DFT results

Formula & Space group & Case & Functional & Remark & Binding energy of an extra boron atom to the host lattice [eV] \\
\hline
iridium silicide (IrSi64) & R-3m & boron at an interstitial site (B(i)) & DFT (r2SCAN) & with one Si atom pushed out of its site, with the framework broken & -1.68 \\